SnPbCdSe2Te (Imm2, no. 44) was studied in HSE12s, where its volume equals 28.3 Å³ per atom.
NbSc2Ba5O9Br2 (P4mm, no. 99) was studied in r²SCAN+rVV10, where its bulk modulus equals 74 GPa.
F on O's site in RbBe2P3O10 (C2/c) (site 8f at 0.17 0.07 0.86) was studied in r²SCAN with HSE06 band edges, where its zero phonon line (hole capture at charge -1) equals 4.10 eV, its relaxation energy (hole capture at charge -1) equals 2.56 eV, its emission peak if radiative (hole capture at charge -1) equals 1.54 eV and its emission width at 300 K (hole capture at charge -1) equals 1.00 eV.
Within r2SCAN meta-GGA, GaPd12Mn3 (P4/mmm, no. 123) is found to have a net magnetic moment of 0.92 μB per atom.
Within r2SCAN meta-GGA, ZnLa2Ca (P4/mmm, no. 123) is found to have a resistivity times mean free path along worst axis of 21.2 ×10⁻¹⁶ Ω m².
Within r2SCAN meta-GGA, Zr4O5N2 (I4cm, no. 108) (300 K) is found to have a lattice thermal conductivity (a) of 6.6 W/(m K), a lattice thermal conductivity (b) of 6.6 W/(m K) and a lattice thermal conductivity (c) of 7.1 W/(m K).
SnSbBS4 (P2_1, no. 4) was studied in HSE06 hybrid DFT, where its calculated least direct gap equals 2.39 eV, its calculated band gap with spin-orbit coupling equals 2.18 eV and its calculated least direct gap with spin-orbit coupling equals 2.37 eV.
Within r²SCAN with HSE06 band edges, the point defect V_{Sc} in TiSc2CaO6 (R3, no. 146) (site 3a: 0 0 0.72) (remark: further charges may be stable) is found to have a zero phonon line (electron capture at charge 0) of 3.60 eV, a relaxation energy (electron capture at charge 0) of 1.32 eV, a mean phonon energy (electron capture at charge 0) of 89 meV, a lower bound on the Huang Rhys factor (electron capture at charge 0) of 14.8, a classical barrier to nonradiative capture (electron capture at charge 0) of 0.99 eV and an emission peak if radiative (electron capture at charge 0) of 2.29 eV.